First-principles data

Q: What does DFT-HSE06 give for N on O's site in clinoenstatite (MgSiO3) [P21/c] (site 4e at 0.39 0.22 0.51)?
A: The trap level E_t − E_v (0/+) is 1.06 eV, the trap depth E_c − E_t (0/+) is 5.68 eV, the trap level E_t − E_v (−/0) is 2.73 eV and the trap depth E_c − E_t (−/0) is 4.01 eV.

Q: What does DFT-r2SCAN give for Sr3SeO6 [P21/c, No. 14]?
A: The stiffness matrix element C11 is 184 GPa, the stiffness matrix element C12 is 114 GPa, the stiffness matrix element C13 is 71.3 GPa, the stiffness matrix element C22 is 168 GPa, the stiffness matrix element C23 is 61.8 GPa and the stiffness matrix element C33 is 227 GPa.

Task: estimate the DFT-HSE06 result for Pb2O(CO3) [P212121].
Answer: calculated minimum direct band gap 4.57 eV, calculated electronic band gap E_g with SOC included 4.21 eV and calculated smallest direct gap including spin–orbit coupling (SOC) 4.27 eV

Q: What does DFT-PBEsol give for BaZnO2 (barium zinc oxide) [Cmcm, No. 63] (biaxially strained by +1% in the (010) plane)?
A: The softest optical mode frequency at q = 0 (negative if unstable) is 70.96 cm^-1, the average high-frequency dielectric constant is 4.581 and the static refractive index n(0) averaged over directions is 2.140.

Task: estimate the r²SCAN+DMFT at 600 K with a fixed double counting, paramagnetic result for FeNi3As8 (iron nickel arsenide) [P2/m, No. 10] (double counting: fixed, bands: r2scan, kelvin: 600).
Answer: E_g (DMFT, paramagnetic) 0.0 eV, m*/m_band (DMFT) 1.28, DMFT electronic specific heat coefficient per formula unit 10.0 mJ/(mol K²), largest long-time local moment (z component, paramagnetic DMFT) 0.30 μB and largest equal-time local moment along one axis in DMFT 1.65 μB

Experimentally, unstrained InAgO2 (α, delafossite, R-3m) has a band gap of 1.9 eV.
Task: estimate the DFT-PBEsol result for delafossite InAgO2 [R-3m] (+1.12% shear strain between [1-100] and [11-20]).
Answer: calculated electronic band gap 0.2 eV

Q: What does r²SCAN+U give for double perovskite Ba2MnMoO6?
A: The site-averaged Mn spin moment (incl. induced contributions) is 5 μB.

Q: What does DFT-r2SCAN give for Ba6Lu2W3O18 (barium lutetium tungsten oxide) [R-3m, No. 166] (evaluated at temperature T = 600 K)?
A: The lattice thermal conductivity κ_L in the a direction is 1.7 W/(m·K), the κ_ph ∥ b is 1.7 W/(m·K) and the κ_L along c is 1.2 W/(m·K).

Task: estimate the r²SCAN + spin-orbit coupling result for Zn2ScAsO6 [C2/c].
Answer: SOC-induced valence-band spin splitting 0.00 meV, valence-band spin-splitting strength α_v 0.00 eV Å, magnitude of the conduction-band spin splitting 0.00 meV and conduction-band spin-splitting coefficient α 0.00 eV Å

Q: What does DFT-r2SCAN give for the Ta-W-Nb compound Ta6W5Nb [Immm, No. 71] (biaxially strained by -1.5% in the (001) plane)?
A: The distance from Nb to its farthest first-shell neighbor is 2.844 Å and the strain perpendicular to the (001) plane is 1.734 %.

Q: What does r²SCAN+rVV10 give for RbBaVSe4 (rubidium barium vanadium selenide) [P21/m, No. 11]?
A: The formation energy from the elements is -1.5 eV per atom.

Q: What does DFT-r2SCAN give for NiV2O6 [Amm2]?
A: The max. atomic spin moment m_s is 1.642 μB.

Q: What does optB88-vdW give for a Sn(Sb) center in Ba2SbTe5 [I4mm, No. 107] (site fraction 1/4) (remark: doubtful: it includes the strain energy of another functional's geometry)?
A: The substitutional energy is -0.3 eV.

Q: What does r²SCAN+rVV10 give for C12H15ClN2O2S [P-1, No. 2]?
A: The magnitude of the Cl quadrupole coupling constant is 66.7 MHz and the maximum chlorine nuclear quadrupole resonance (NQR) frequency is 33.4 MHz.

Task: estimate the DFT-PBEsol result for In3Ga2PSb4 [R3m].
Answer: bulk modulus 48 GPa

Q: What does r²SCAN with HSE06 band edges give for a v(Hg) center in Cu2HgGeSeS3 [Cm, No. 8]?
A: The trap level E_t − E_v (−/0) is 0.14 eV, the trap depth E_c − E_t (−/0) is 0.80 eV, the trap level E_t − E_v (2−/−) is 0.17 eV and the trap depth E_c − E_t (2−/−) is 0.77 eV.

Q: What does DFT-r2SCAN give for Rb2MgNiH6 (rubidium magnesium nickel hydride) [P-3m1, No. 164]?
A: The cohesion energy is 2.45 eV per atom and the D_calc is 2.85 g/cc.

Task: estimate the r²SCAN+U+rVV10 result for Tl3VBr7 [C2].
Answer: calculated electronic band gap E_g with SOC included 0.00 eV

Q: What does HSE06 + spin-orbit coupling give for electrons in Ca4TiN4 [P-1]?
A: The 300 K Seebeck coefficient when doped to 1e+18 carriers per cubic centimeter is -411 μV K⁻¹, the 300 K Seebeck coefficient when doped to 1e+19 carriers per cubic centimeter is -220 μV K⁻¹, the 300 K Seebeck coefficient when doped to 1e+20 carriers per cubic centimeter is -75 μV K⁻¹ and the 300 K Seebeck coefficient when doped to 1e+21 carriers per cubic centimeter is -20 μV K⁻¹.

Q: What does r²SCAN+rVV10 give for Tl3Bi2PuSe6 [C2/m]?
A: The largest sphere-integrated spin magnetic moment is 4.84 μB.

Task: estimate the DFT-r2SCAN result for the Hf-V-Rh compound Hf3VRh2 [P4/mmm, No. 123].
Answer: V-site V_zz 3.84 ×10²¹ V/m², EFG asymmetry parameter η at the V site 0.03, magnitude of the V quadrupole coupling constant 4.83 MHz, maximum vanadium nuclear quadrupole resonance (NQR) frequency 1.03 MHz, Rh-site V_zz -5.67 ×10²¹ V/m² and EFG asymmetry parameter η at the Rh site 0.16

Task: estimate the r²SCAN+rVV10 result for Fd-3m YPt2(100)/F-43m BeS(100).
Answer: shortest interatomic distance across the interface 2.14 Å and interface dipole barrier -0.74 eV

Task: estimate the MACE-MPA-0 (machine-learned potential) result for L12 Fe3Pt [Pm-3m] (-2.4% biaxial strain in the (110) plane).
Answer: softest optical mode frequency at q = 0 (negative if unstable) 131.4 cm^-1

Task: estimate the DFT-r2SCAN result for the N(O)–v(O) complex in InGaZnO4 (indium gallium zinc oxide) [P2/m, No. 10] (ordered mixed crystal) (remark: the host may rearrange around N_O–v_O(+7); N_O–v_O(+7) may not be converged; N_O–v_O(+6) may not be converged).
Answer: trap level E_t − E_v (6+/7+) -0.75 eV

Q: What does DFT-PBEsol give for the (100) surface of Hf2N2Se [Immm] (12.4 Å film)?
A: The surface electron affinity (EA) is 3.4 eV.

Task: estimate the DFT-r2SCAN result for the Ta-Pt-Cu compound TaPtCu [Imm2, No. 44].
Answer: N(E_F) 0.41 per eV per atom

Q: What does DFT-r2SCAN give for LiTl2SbSe4 [I-4, No. 82]?
A: The r2SCAN band gap before spin-orbit correction is 1.42 eV.

Task: estimate the DFT-r2SCAN result for ZrSnSb (zirconium tin antimonide) [Fddd, No. 70].
Answer: average partial charge on zirconium by Bader partitioning 1.17 e, average partial charge on tin by Bader partitioning -0.47 e and average partial charge on antimony by Bader partitioning -0.70 e

Task: estimate the r²SCAN+rVV10 shifted to the HSE06 gap result for BiAsN [Cm, No. 8].
Answer: calculated offset of the absorption onset above the band gap 0.80 eV, direct optical absorption onset E_onset at 10 μm⁻¹ 1.60 eV, direct-transition absorption coefficient α(589 nm) 18 per μm and photovoltaic efficiency limit of a 0.5 μm film from direct optical transitions 11.3 %

Task: estimate the HSE06 + spin-orbit coupling result for positive charge carriers (holes) in aluminate sodalite Ca4Al6O12S (remark: The holes are so heavy that they may hop rather than move in bands, which the calculation assumes).
Answer: 900 K Seebeck coefficient when doped to 1e+18 carriers per cubic centimeter 829 μV K⁻¹, 900 K Seebeck coefficient when doped to 1e+19 carriers per cubic centimeter 630 μV K⁻¹, 900 K Seebeck coefficient when doped to 1e+20 carriers per cubic centimeter 431 μV K⁻¹ and 900 K Seebeck coefficient when doped to 1e+21 carriers per cubic centimeter 228 μV K⁻¹

Q: What does r²SCAN+rVV10 give for C2/m NbSb2(10-1)/Pnma Zr3N4(100) (remark: this method failed a lab check: work of separation)?
A: The ideal work of separation (W_sep) is 1.05 J/m2.

Task: estimate the r²SCAN+rVV10 result for the (001) surface of Zr3Te2 [I4/mmm] (ending in Te over Zr).
Answer: E_vac − E_F 4.2 eV